Computed values

| formula | symmetry | theory | result |
|---|---|---|---|
| Pb3Ni2O5 | Cmmm | rev-vdW-DF2 | cell volume 290.0 Å³; number of formula units Z 2; volume per atom 14.50 Å³ |
| HfSnSi2CGe3 | Cm | PET-MAD-S 1.6 (machine-learned potential) | cell volume (Z = 2) 320.5 Å³; volume per atom 20.03 Å³ |